Computed values

| formula | symmetry | case | method | remark | result |
|---|---|---|---|---|---|
| LiBaVF6 | C2, No. 5 | - | r2SCAN+U shifted to the HSE06 gap | - | direct optical absorption onset E_onset at 1 μm⁻¹ 3.78 eV; calculated absorption onset relative to the band gap 0.04 eV; direct optical absorption onset E_onset at 10 μm⁻¹ 7.65 eV; linear absorption coefficient (direct transitions, 589 nm) 0.00 per μm; photovoltaic efficiency limit of a 0.5 μm film from direct optical transitions 0.1 % |
| Cr2FeIr8 | C2/m, No. 12 | - | DFT (r2SCAN) | - | ⟨V_Bader⟩(Cr) 9.1 Å³; ⟨V_Bader⟩(Fe) 9.2 Å³; ⟨V_Bader⟩(Ir) 15.5 Å³ |
| diyttrium trisulfide | Pnma, No. 62 | Mg-on-Y substitution (MgY), 4c site at fractional coordinates (0.01, 0.25, 0.19), growth optimized for forming this defect | r2SCAN with HSE06 band edges | - | defect formation energy E^f for a mid-gap Fermi level 1.10 eV |
| C6H14Cl4N4 | Pnnm, No. 58 | - | r2SCAN+rVV10 | - | effective mass of electrons 13.00 m_e |
| CsGe2I6 | Fm-3m, No. 225 | - | DFT (r2SCAN) | - | density ρ 4.39 g/cm³; signed distance to the hull of all other phases (positive above) 148 meV atom⁻¹; atomisation energy per atom 2.30 eV/atom; DOS at E_F 0.63 per eV per atom |
| Pd6BAs2 | P21/c, No. 14 | - | DFT (r2SCAN) | - | worst-axis ρ_0λ 23.5 ×10⁻¹⁶ Ω m² |
| C4H4N8 | P21/c, No. 14 | under 6 GPa | r2SCAN+D4 | doubtful | directional harmonic mean hole mass ⟨1/m_h*⟩⁻¹ 2.059 m_e |
| rubidium iron tetrafluoride | Pbcm, No. 57 | - | r2SCAN+U | - | spacing between the uppermost valence band and the next one of like spin 0.00 eV |